Calculated properties

At the DFT-r2SCAN level, cubic ScPdAuAl (F-43m) shows an electrons per atom (filled shells, Sc 3d) of 1.9, a band centre from the Fermi level (filled shells, Sc 3d) of -2.79 eV, an electrons per atom (filled shells, Pd 4d) of 9.4, a band centre from the Fermi level (filled shells, Pd 4d) of -3.43 eV, an electrons per atom (filled shells, Au 5d) of 9.5 and a band centre from the Fermi level (filled shells, Au 5d) of -5.59 eV.